Task: estimate the DFT (r2SCAN) result for tetragonal ZnPd2Y3 (space group P4/mmm).
Answer: formation energy relative to the convex hull 20 meV/atom, E_coh per atom 4.39 eV atom⁻¹, density of states at the Fermi energy 0.62 per eV per atom, unrenormalized Sommerfeld coefficient γ0 8.70 mJ/(mol K²) and calculated density 6.93 g/cc

Task: estimate the DFT (r2SCAN) result for orthorhombic ZnAu2Sr2 (space group Immm).
Answer: formation energy relative to the convex hull 55 meV/atom, E_coh per atom 3.03 eV atom⁻¹, density of states at the Fermi energy 0.35 per eV per atom, unrenormalized Sommerfeld coefficient γ0 4.20 mJ/(mol K²), calculated density 8.04 g/cc and heat of formation with spin-orbit effects included -0.647 eV atom⁻¹

Q: What does DFT (r2SCAN) give for hexagonal AuPdMg (space group P63/mmc)?
A: The formation energy relative to the convex hull is 49 meV/atom, the E_coh per atom is 3.63 eV atom⁻¹, the density of states at the Fermi energy is 0.29 per eV per atom, the unrenormalized Sommerfeld coefficient γ0 is 2.07 mJ/(mol K²), the calculated density is 11.05 g/cc and the heat of formation with spin-orbit effects included is -0.552 eV atom⁻¹.

Q: What does DFT (r2SCAN) give for orthorhombic GaZn5Zr6 (space group Immm)?
A: The formation energy relative to the convex hull is 34 meV/atom, the E_coh per atom is 4.05 eV atom⁻¹, the density of states at the Fermi energy is 0.53 per eV per atom, the unrenormalized Sommerfeld coefficient γ0 is 15.0 mJ/(mol K²) and the calculated density is 7.09 g/cc.

Task: estimate the DFT (r2SCAN) result for trigonal Hf2MgP3 (space group P-3m1).
Answer: formation energy relative to the convex hull 4 meV/atom, E_coh per atom 5.29 eV atom⁻¹, density of states at the Fermi energy 0.20 per eV per atom, unrenormalized Sommerfeld coefficient γ0 2.88 mJ/(mol K²), calculated density 7.15 g/cc and heat of formation with spin-orbit effects included -1.191 eV atom⁻¹

Task: estimate the DFT (r2SCAN) result for monoclinic Sn2Ga5In2 (space group C2/m).
Answer: formation energy relative to the convex hull 108 meV/atom, E_coh per atom 2.73 eV atom⁻¹, density of states at the Fermi energy 0.39 per eV per atom, unrenormalized Sommerfeld coefficient γ0 8.19 mJ/(mol K²), calculated density 6.76 g/cc and heat of formation with spin-orbit effects included 0.110 eV atom⁻¹

Task: estimate the DFT (r2SCAN) result for tetragonal Pd6MnSc (space group P4/mmm).
Answer: formation energy relative to the convex hull 10 meV/atom, E_coh per atom 4.59 eV atom⁻¹, density of states at the Fermi energy 0.82 per eV per atom, unrenormalized Sommerfeld coefficient γ0 15.44 mJ/(mol K²) and calculated density 10.03 g/cc

Task: estimate the r²SCAN+rVV10 result for monoclinic Y3PTe2 (space group C2/m).
Answer: formation energy relative to the convex hull 12 meV/atom, E_coh per atom 5.34 eV atom⁻¹, density of states at the Fermi energy 0.42 per eV per atom, unrenormalized Sommerfeld coefficient γ0 5.94 mJ/(mol K²), calculated density 5.71 g/cc and heat of formation with spin-orbit effects included -1.734 eV atom⁻¹

Task: estimate the DFT (r2SCAN) result for orthorhombic Al3Zn (space group Cmmm).
Answer: formation energy relative to the convex hull 29 meV/atom, E_coh per atom 3.03 eV atom⁻¹, density of states at the Fermi energy 0.32 per eV per atom, unrenormalized Sommerfeld coefficient γ0 3.04 mJ/(mol K²) and calculated density 3.89 g/cc

Q: What does r²SCAN+rVV10 give for AsP (space group P2/m)?
A: The formation energy relative to the convex hull is 37 meV/atom, the E_coh per atom is 3.27 eV atom⁻¹, the density of states at the Fermi energy is 0.03 per eV per atom, the unrenormalized Sommerfeld coefficient γ0 is 0.16 mJ/(mol K²) and the calculated density is 4.00 g/cc.

Task: estimate the DFT (r2SCAN) result for tetragonal In4MgCa5 (space group P4/mmm).
Answer: formation energy relative to the convex hull 17 meV/atom, E_coh per atom 2.66 eV atom⁻¹, density of states at the Fermi energy 0.48 per eV per atom, unrenormalized Sommerfeld coefficient γ0 11.4 mJ/(mol K²) and calculated density 3.94 g/cc

Task: estimate the r²SCAN+rVV10 result for AgSn2TeSe3 (space group R-3m).
Answer: formation energy relative to the convex hull 63 meV/atom, E_coh per atom 3.25 eV atom⁻¹, density of states at the Fermi energy 0.42 per eV per atom, unrenormalized Sommerfeld coefficient γ0 7.00 mJ/(mol K²), calculated density 6.11 g/cc and heat of formation with spin-orbit effects included -0.283 eV atom⁻¹